Calculated properties

AlInZn3N4 [I-4m2] by r2SCAN -> total spin moment 0.00 μB/formula unit
Ni3As2S2 [P-3m1] by r2SCAN -> net magnetic moment per formula unit 0.00 μB
VAsSiO [Pmma] by PBEsol (remark: another spin order may be lower) -> total magnetic moment 1.32 μB per formula unit
Fe2Rb4S5 [P-1] by r²SCAN+rVV10 -> total spin moment 0.00 μB/formula unit
U2NBiSe2 [P-4m2] by PBEsol (remark: another spin order may be lower) -> total magnetic moment per formula unit 4.85 μB
Pt2MgLiSb2 [R3m] by r2SCAN -> magnetic moment per formula unit 0.00 μB
FeNaI4 [I-4] by r2SCAN -> net magnetic moment 0.00 μB per formula unit
GeSi8 [P21/m] by HSE06 -> net magnetic moment per formula unit 0.00 μB